Computed values

Within r2SCAN+rVV10, the monoclinic CsI₄ (102) surface [P2₁/c, No. 14] (I-terminated, with CsI beneath) is found to have a Δz of surface I (positive away from the slab center) of 0.20 Å.
Within r2SCAN+U, TaMoO4 [I41md] is found to have a cell volume per atom of 12 Å³ per atom.
TlHgCoCl5 [C2/c] was studied in r2SCAN+U+rVV10, where its ΔEf equals -0.9 eV atom⁻¹.
Within r²SCAN, monoclinic Dy₂IrAg [P2₁/m, No. 11] (spin polarization neglected) is found to have a ΔEf of -0.7 eV atom⁻¹.
Co2Si-type distrontium germanide was studied in r²SCAN, where its average volume of strontium atoms by Bader partitioning equals 23.4 Å³ and its average volume of germanium atoms by Bader partitioning equals 54.2 Å³.
trigonal ordered CrSe₁.₅S₀.₅ [P3m1, No. 156] was studied in r2SCAN+rVV10 shifted to the HSE06 gap, where its calculated optical absorption onset relative to Eg equals 0.18 eV, its direct absorption edge (α = 10 μm⁻¹) equals 0.83 eV, its absorption coefficient at 589 nm from direct transitions equals 25 per μm and its theoretical maximum power conversion efficiency of a 0.5 μm thick solar cell from direct absorption equals 8.2 %.
hexagonal HfCoGa [P-62m, No. 189] was studied in r²SCAN, where its magnitude of CQ(Ga) equals 17.4 MHz and its highest NQR transition frequency for Ga equals 8.87 MHz.
CuAu-type NbIr was studied in PBEsol+SOC, where its ρa(300 K) equals 17 μΩ-cm and its c-axis resistivity at room temperature equals 16 μΩ-cm.
HfZr3STe7 [P3m1] (+1.6% biaxial strain in the (0001) plane, other dimensions held) was studied in HSE06+D3(BJ), where its calculated band gap equals 0.0 eV.
Within PET-MAD, anharmonic (SCPH), on a structure that the potential relaxed and DFT didn't, triclinic Cu₂MoO₄ [P-1, No. 2] (temperature: 300) is found to have a minimum static SCPH frequency in the supercell at room temperature with a machine-learning interatomic potential of 23 1/cm, a static frequency of the softest cell-doubling mode at room temperature (SCPH, machine-learned potential) of 23 1/cm, a degree of anharmonicity at room temperature with zero-point vibrations included (SCPH, ML potential) of 0.26, a vibrational free energy at room temperature from SCPH with a machine-learned potential of 24.2 meV atom⁻¹, a SCPH stabilisation temperature with a machine-learned force field of 0.0 K and an anharmonicity measure σ^A at room temperature without zero-point motion (SCPH, machine-learned potential) of 0.27.
monoclinic Na₂Ca₃CeSe₆ [C2/m, No. 12] was studied in r2SCAN+rVV10, where its conduction-band density-of-states effective mass equals 36 m_0, its effective DOS Nc (T = 300 K) equals 5.4e+21 cm⁻³, its energy separation to the next conduction band equals 0.13 eV, its effective mass (holes) equals 2.0 m_0, its density of states effective mass of holes equals 3.0 m_0 and its hole effective density of states (Nv) at room temperature equals 1.3e+20 cm⁻³.
Within r2SCAN+rVV10, antifluorite dirubidium telluride is found to have a cell volume per atom of 51 Å³ per atom.
Within HSE, BaTiF6 [Fm-3m] is found to have a calculated lowest direct bandgap of 7.20 eV and a calculated band-gap energy (incl. SOC) of 7.18 eV.
orthorhombic Mg₂Pd₅Si₃ [Cmc2₁, No. 36] was studied in r²SCAN, where its DOS at EF equals 0.30 per eV per atom.
hexagonal Ti(10-10) on a tetragonal TaTe₄(100) substrate was studied in r2SCAN+rVV10, where its interfacial work of separation equals 2.56 J/m2, its shortest interatomic distance across the interface equals 2.56 Å and its work function of Ti minus that of TaTe₄ equals -0.893 eV.
Within r²SCAN, monoclinic CdAl₂GeO₆ [C2/c, No. 15] is found to have an E_hull of 82 meV atom⁻¹, a cohesive energy of the solid of 5.34 eV atom⁻¹ and a ρ of 4.62 g/cm3.